TaAlHfOx glass (Ta:Al:Hf = 40:31:29) was studied in r2SCAN+rVV10 (remark: a learned potential made the glass), where its vibrational entropy at 300 K equals 2.20 k_B per atom and its energy of zero-point motion equals 75.9 meV per atom.

Within r2SCAN+rVV10, amorphous B61H23N16 at 2.078 g/cm³ (remark: a learned potential made the glass) is found to have a vibrational entropy at 300 K of 0.714 k_B per atom and an energy of zero-point motion of 169 meV per atom.

Within r2SCAN+rVV10, HfSrTiOx glass (Hf:Sr:Ti = 60:33:7) (remark: a learned potential made the glass) is found to have a vibrational entropy at 300 K of 2.71 k_B per atom and an energy of zero-point motion of 62.0 meV per atom.

gallium zirconium oxide glass (Zr/(Ga+Zr) = 0.17) was studied in r2SCAN+rVV10 (remark: a learned potential made the glass), where its vibrational entropy at 300 K equals 2.29 k_B per atom and its energy of zero-point motion equals 70.6 meV per atom.

W–Si–N glass (36 at.% W, 14 at.% Si and 50 at.% N) was studied in r2SCAN (remark: a learned potential made the glass), where its vibrational entropy at 300 K equals 2.38 k_B per atom and its energy of zero-point motion equals 73.4 meV per atom.

Si–O glass (93 at.% Si and 7 at.% O, 2.376 g/cm3) was studied in r2SCAN+rVV10 (remark: a learned potential made the glass), where its vibrational entropy at 300 K equals 2.44 k_B per atom and its energy of zero-point motion equals 62.5 meV per atom.

Within r2SCAN, amorphous W46Ta29N15Co10 (remark: a learned potential made the glass) is found to have a vibrational entropy at 300 K of 4.03 k_B per atom and an energy of zero-point motion of 36.8 meV per atom.

Within r2SCAN+rVV10, Ge–Si–Sb–Te glass (21 at.% Ge, 6 at.% Si, 28 at.% Sb and 45 at.% Te) (remark: a learned potential made the glass) is found to have a vibrational entropy at 300 K of 5.51 k_B per atom and an energy of zero-point motion of 21.7 meV per atom.

Within r2SCAN+rVV10, BiAlTaOx glass (Bi:Al:Ta = 61:32:7) (remark: a learned potential made the glass) is found to have a vibrational entropy at 300 K of 2.89 k_B per atom and an energy of zero-point motion of 63.5 meV per atom.

Within r2SCAN, Fe–B–P glass (67 at.% Fe, 26 at.% B and 7 at.% P) (remark: a learned potential made the glass) is found to have a vibrational entropy at 300 K of 2.74 k_B per atom and an energy of zero-point motion of 54.7 meV per atom.

Ta–N glass (71 at.% Ta and 29 at.% N) was studied in r2SCAN (remark: a learned potential made the glass; some cells are partly ordered), where its vibrational entropy at 300 K equals 3.60 k_B per atom and its energy of zero-point motion equals 45.5 meV per atom.

Within r2SCAN+rVV10, TaZrAlOx glass (Ta:Zr:Al = 44:33:23) (remark: a learned potential made the glass) is found to have a vibrational entropy at 300 K of 2.21 k_B per atom and an energy of zero-point motion of 74.6 meV per atom.

amorphous As33Se43S24 was studied in r2SCAN+rVV10 (remark: a learned potential made the glass), where its vibrational entropy at 300 K equals 4.74 k_B per atom and its energy of zero-point motion equals 30.2 meV per atom.

Within r2SCAN+rVV10, TaSiTiOx glass (Ta:Si:Ti = 50:43:7) (remark: a learned potential made the glass) is found to have a vibrational entropy at 300 K of 2.13 k_B per atom and an energy of zero-point motion of 85.1 meV per atom.

Ge–Te–Se–S glass (19 at.% Ge, 12 at.% Te, 47 at.% Se and 22 at.% S) was studied in r2SCAN+rVV10 (remark: a learned potential made the glass), where its vibrational entropy at 300 K equals 4.79 k_B per atom and its energy of zero-point motion equals 30.4 meV per atom.

HfLaAlZrOx glass (Hf:La:Al:Zr = 37:31:25:7) was studied in r2SCAN+rVV10 (remark: a learned potential made the glass), where its vibrational entropy at 300 K equals 2.47 k_B per atom and its energy of zero-point motion equals 67.5 meV per atom.

Within r2SCAN, Ni–Ca–W–P glass (67 at.% Ni, 16 at.% Ca, 5 at.% W and 12 at.% P) (remark: a learned potential made the glass) is found to have a vibrational entropy at 300 K of 3.73 k_B per atom and an energy of zero-point motion of 36.1 meV per atom.

Ge–Sb–Te–S glass (9 at.% Ge, 15 at.% Sb, 32 at.% Te and 44 at.% S) was studied in r2SCAN+rVV10 (remark: a learned potential made the glass), where its vibrational entropy at 300 K equals 4.82 k_B per atom and its energy of zero-point motion equals 29.9 meV per atom.

Within r2SCAN+rVV10, Si:H glass (43 at.% H, 1.769 g/cm3) (remark: a learned potential made the glass) is found to have a vibrational entropy at 300 K of 1.80 k_B per atom and an energy of zero-point motion of 124 meV per atom.

amorphous Sn69Zn31 oxide was studied in r2SCAN+rVV10 (remark: a learned potential made the glass), where its vibrational entropy at 300 K equals 2.48 k_B per atom and its energy of zero-point motion equals 66.2 meV per atom.

TaLaOx glass (Ta:La = 70:30) was studied in r2SCAN+rVV10 (remark: a learned potential made the glass), where its vibrational entropy at 300 K equals 2.61 k_B per atom and its energy of zero-point motion equals 67.2 meV per atom.

Within r2SCAN+rVV10, Al-Si-O-N glass (cation ratio Al:Si = 70:30, N/(N+O) = 0.25) (remark: a learned potential made the glass) is found to have a vibrational entropy at 300 K of 1.49 k_B per atom and an energy of zero-point motion of 97.0 meV per atom.

Within r2SCAN+rVV10, Ge–Sb–S glass (29 at.% Ge, 18 at.% Sb and 53 at.% S) (remark: a learned potential made the glass) is found to have a vibrational entropy at 300 K of 4.15 k_B per atom and an energy of zero-point motion of 35.2 meV per atom.

Within r2SCAN+rVV10, TaHfZrOx glass (Ta:Hf:Zr = 54:25:21) (remark: a learned potential made the glass) is found to have a vibrational entropy at 300 K of 2.42 k_B per atom and an energy of zero-point motion of 70.3 meV per atom.

amorphous Hf83Ti9Zr8 oxide was studied in r2SCAN+rVV10 (remark: a learned potential made the glass), where its vibrational entropy at 300 K equals 2.41 k_B per atom and its energy of zero-point motion equals 68.2 meV per atom.

Si:H glass (19 at.% H, 2.246 g/cm3) was studied in r2SCAN+rVV10 (remark: a learned potential made the glass), where its vibrational entropy at 300 K equals 2.16 k_B per atom and its energy of zero-point motion equals 87.2 meV per atom.

Within r2SCAN+rVV10, amorphous C60H40 at 1.812 g/cm³ (remark: a learned potential made the glass) is found to have a vibrational entropy at 300 K of 0.661 k_B per atom and an energy of zero-point motion of 224 meV per atom.

Within r2SCAN, Co–B–P glass (66 at.% Co, 23 at.% B and 11 at.% P) (remark: a learned potential made the glass) is found to have a vibrational entropy at 300 K of 2.78 k_B per atom and an energy of zero-point motion of 53.9 meV per atom.

amorphous W70C30 was studied in r2SCAN (remark: a learned potential made the glass), where its vibrational entropy at 300 K equals 3.39 k_B per atom and its energy of zero-point motion equals 50.8 meV per atom.

Within r2SCAN+rVV10, Hf-Al-Si-Zr-O-N glass (cation ratio Hf:Al:Si:Zr = 44:29:17:10, N/(N+O) = 0.19) (remark: a learned potential made the glass) is found to have a vibrational entropy at 300 K of 2.06 k_B per atom and an energy of zero-point motion of 80.6 meV per atom.

Within r2SCAN, amorphous Mo72Ni16Nb12 (remark: a learned potential made the glass; some cells are partly ordered) is found to have a vibrational entropy at 300 K of 4.03 k_B per atom and an energy of zero-point motion of 31.0 meV per atom.

silicon gallium oxide glass (Ga/(Si+Ga) = 0.24) was studied in r2SCAN+rVV10 (remark: a learned potential made the glass), where its vibrational entropy at 300 K equals 1.85 k_B per atom and its energy of zero-point motion equals 97.8 meV per atom.